Computed values

formula & symmetry & method & result \\
\hline
AgScSn2 & P4/mmm & r2SCAN & unit-cell volume (Z = 1) 86.24 Å³ \\
NiTaTe5 & Cmcm & BEEF-vdW & unit-cell volume (Z = 4) 793.7 Å³ \\
GeInSe3 & P-31m & HSE06+D3 & unit-cell volume (10 atoms) 242.7 Å³ \\
Bi2GeSe2Te2 & R3m & rev-vdW-DF2 & unit-cell volume (hexagonal axes, 21 atoms) 623.5 Å³; volume per atom 29.69 Å³ \\
As2CaGeO8 & C2/m & HSE06 & unit-cell volume 303.2 Å³; number of atoms in the cell 24 \\
FNaNb4O5 & P4/mmm & r2SCAN & unit-cell volume 142.1 Å³; number of atoms in the cell 11; volume per atom 12.92 Å³ \\
GeTeZr2 & R3m & r2SCAN & unit-cell volume (hexagonal axes, 12 atoms) 272.0 Å³; volume per atom 22.67 Å³ \\
Be2PdS3 & P42/mmc & r2SCAN & unit-cell volume 190.3 Å³; number of formula units Z 2 \\
RbVO3 & Pbcm & PET-OMAD-S (machine-learned potential) & unit-cell volume (20 atoms) 341.6 Å³; volume per atom 17.08 Å³ \\
NbC & P-6m2 & HSE06 & unit-cell volume (Z = 1) 22.80 Å³ \\
C2H10ClN2O2P & P21 & r2SCAN+rVV10 & unit-cell volume (Z = 2) 307.4 Å³ \\
F4NaY & R-3m & LDA & unit-cell volume (hexagonal axes) 230.6 Å³; number of formula units Z 3 \\
AgAl & Pmmn & r2SCAN & unit-cell volume (4 atoms) 65.24 Å³; volume per atom 16.31 Å³ \\
Hf6Ni2CO & C2/m & r2SCAN & unit-cell volume (20 atoms) 314.3 Å³ \\
GdAu6Si2 & P4/mmm & PBE & unit-cell volume 166.9 Å³; number of formula units Z 1 \\
AlGaNi2Sn & P2/m & r2SCAN+rVV10 & unit-cell volume (Z = 2) 147.7 Å³ \\
antifluorite Mg2Sn & - & SevenNet-0 (machine-learned potential) & unit-cell volume 316.6 Å³; number of formula units Z 4 \\
Al5N6Sc & P3m1 & r2SCAN & unit-cell volume 132.4 Å³; number of formula units Z 1 \\
MoN2Ni & P63/mmc & r2SCAN & unit-cell volume 75.36 Å³; number of formula units Z 2 \\
hcp Sr & P63/mmc & PBE & unit-cell volume 110.9 Å³; number of atoms in the cell 2 \\
Pb3Se3Te4Zn4 & R3m & r2SCAN & unit-cell volume (hexagonal axes, 42 atoms) 1338 Å³ \\
GeHfO3 & P21/m & mBEEF & unit-cell volume (Z = 2) 134.9 Å³ \\
CCoO3 & R-3c & PBE & unit-cell volume (hexagonal axes, 30 atoms) 286.4 Å³ \\
CdHg2S5Zn2 & C2221 & PBEsol & unit-cell volume 907.2 Å³; number of formula units Z 4; volume per atom 22.68 Å³ \\